Compound & Symmetry & Functional & Remark & Result \\
\hline
ZrRh3(100)/t-HfO2(001) stack & - & r2SCAN+rVV10 & this method failed a lab check: work of separation & interfacial work of separation 2.24 J m-2 \\
NaMg(SO4)2 & P-3m1, trigonal & DFT (r2SCAN) & - & net magnetization 0.08 μB/atom \\